Computed values

Compound, Symmetry, System, Functional, Result
orthorhombic Tl₃AlCl₆ (010) surface, No. 36, -, r2SCAN+rVV10, specific surface energy 0.1 J/m²
Y2Cu2GeSn, P3m1, -, DFT (PBEsol), stiffness matrix element C33 127.4 GPa; stiffness matrix element C44 74.07 GPa; in-plane Drude plasma frequency 2.385 eV; directionally averaged resistivity–mean free path product 60.82 10⁻¹⁶ Ω m²; in-plane ρλ product 48.58 10⁻¹⁶ Ω m²; Poisson's ratio (Hill) 0.236
monoclinic AgZnNi₂F₈, No. 12, -, r2SCAN+U shifted to the HSE06 gap, "computed optical absorption onset relative to Eg 0.08 eV; α_dir(589 nm) 0.00 per μm; ideal solar cell efficiency η (thickness L = 0.5 μm, direct absorption) 13.4 %"
In5I6, C2/m, -, r2SCAN+rVV10, ⟨V_Bader⟩(In) 28.9 Å³; ⟨V_Bader⟩(I) 48.5 Å³
tetragonal Ba₂InPuO₆, No. 87, -, r2SCAN+U, avg. Bader charge (Ba) 1.59 e; avg. Bader charge (In) 1.97 e; avg. Bader charge (Pu) 2.56 e; avg. Bader charge (O) -1.28 e
orthorhombic IrB, No. 62, -, TM, mean atomic volume 11 Å^3/atom
hexagonal Ta₆O₁₃(TeO₃)₂, No. 176, "chlorine at the oxygen position, site 12i at 0.06 0.63 0.56", r2SCAN+rVV10 with HSE06 band edges, (+/−) CTL above the VBM 3.07 eV; (+/−) CTL below the CBM 1.26 eV
triclinic Sn₈W₈O₃₃, No. 1, "neutral missing oxygen atom, O-rich", r2SCAN+U, defect formation enthalpy ΔHf 3.2 eV
C14 NbFe₂, -, "double counting: fixed, bands: r2scan, kelvin: 600", r2SCAN+DMFT at 600 K with a fixed double counting, magnetic-ion share of the DMFT DOS at the gap edge where that share is smaller (0 if gapless or if a wide band sets the gap) 0.00 %
W8AlGa3, Immm, -, PET-MAD-S 1.6 (machine-learned potential), S-wave velocity of the polycrystalline material 2.642 km s⁻¹; Debye characteristic temperature from elastic data 352.3 K
tetragonal Hg₂Cd₃SeS₄ (001) surface, No. 119, "a half layer of Hg termination above S, from the bulk band edges", HSE06 hybrid DFT, conduction band minimum below the vacuum level 4.9 eV
tetragonal SrAl₂ThO₆ (111) surface, No. 123, -, r2SCAN meta-GGA, specific surface energy 1.6 J/m²
tetragonal Ga₂GeTe, No. 122, at 300 K, r2SCAN+rVV10, lattice contribution to the thermal conductivity parallel to a 11 W/m·K; b-axis lattice thermal conductivity 11 W/m·K; lattice thermal conductivity κl in the c direction 9.6 W/m·K
trigonal Y₂O₂Se, No. 164, -3% uniaxial strain along [11-20], GLLB-SC, computed bandgap energy 3.9 eV
hexagonal Zr₃RuAl₃Si₂, No. 189, -, r2SCAN meta-GGA, shear modulus G 81.6 GPa; Young's modulus 206 GPa; Poisson's ratio (μ) 0.26; ρ 5.58 g/cm³; K 144 GPa
orthorhombic LaPd₃Si, No. 74, -, r2SCAN meta-GGA, worst-axis resistivity scaling figure of merit ρ0 × λ 27.3 ×10⁻¹⁶ Ω m²